With DFT (r2SCAN), we obtain for Zr₅ZnAl₃ (P6₃/mcm) a shear modulus of 65.1 GPa, a Young's modulus of 163 GPa, a Poisson ratio of 0.25, a density of 5.62 g/cm³, a hydrostatic bulk modulus of 108 GPa and a universal anisotropy index of 0.14.

Calculations on CaLaGaSi (Amm2) with PET-OMat-S (machine-learned potential) yield a lowest optical phonon at the zone centre (negative if imaginary) of 107.9 cm⁻¹.

Calculations on InGaSn2S5 (Cmc21) with r2SCAN+rVV10 yield an energy above hull of 18 meV/atom, a cohesive energy of 3.77 eV/atom, a density of 4.70 g/cm³ and a formation energy with spin-orbit coupling of -0.656 eV/atom.

Calculations on Hf (P6₃/mmc) with DFT (r2SCAN) yield an electrons per atom (filled shells, Hf 5d) of 3.0 and a band centre from the Fermi level (filled shells, Hf 5d) of -1.67 eV.

Calculations on TiIrPdGa (I4̄m2) with DFT (r2SCAN) yield a volume of 14.5 Å³ per atom.

Calculations on La₂LuAlO₆ (R3̄) with PET-OMat-S (machine-learned potential) yield a lowest optical phonon at the zone centre (negative if imaginary) of 70.53 cm⁻¹.

With r2SCAN with HSE06 band edges, we obtain for La on Sr's site in SrAl2O4 (P63) (site 2a at 0 0 0) (remark: further charges may be stable) a unpaired electrons (charge +1) of 0.00 and a unpaired electrons (charge 0) of 1.

Calculations on Rb₂UI₆ (P2₁/c) with r2SCAN+U yield a net magnetic moment of 0.00 μB per atom.

With PBEsol + spin-orbit coupling, we obtain for TaW (Fd3̄m) a superconducting gap of 0.017 meV, a London penetration depth of 29 nm, a coherence length of 6100 nm, a Sommerfeld coefficient with phonon enhancement of 5.1 mJ/(K² mol of formula units), a states of both spins at Fermi level of 0.80 per eV per atom and a plasma energy of 7.8 eV.

With DFT (r2SCAN), we obtain for Ca₄MgSi₂N₆ (Fddd) a highest polar longitudinal frequency of 960 cm-1.

Calculations on Mg₂AgAu₃ (C2/m) with DFT (r2SCAN) yield a states at the Fermi level of 0.24 per eV per atom.

Calculations on Al₂TeSeAt₂ (P1̄) with optB86b-vdW yield a theoretical band gap of 1.21 eV.

With r2SCAN+rVV10 shifted to the HSE06 gap, we obtain for Rb₃TlO₂ (Pmmn) a refractive index at 589 nm (along a) of 1.24, a refractive index at 589 nm (along b) of 2.20 and a refractive index at 589 nm (along c) of 2.10.

Calculations on InGa₅P₃As₃ (P3m1) with hybrid DFT (HSE06) yield a theoretical band gap of 1.12 eV.

Calculations on La₃CoAg (C2/m) with DFT (r2SCAN) yield a states at the Fermi level of 0.72 per eV per atom.

With r2SCAN+rVV10, we obtain for melt-quenched amorphous 63ZrO₂·29SiO₂·8HfO₂ (remark: a learned potential made the glass) a Cahill-Pohl minimum thermal conductivity at 300 K of 1.1 W/(m K), a Cahill-Pohl minimum thermal conductivity at high temperature of 1.2 W/(m K), a longitudinal speed of sound of 5.75 km/s and a transverse speed of sound of 3.10 km/s.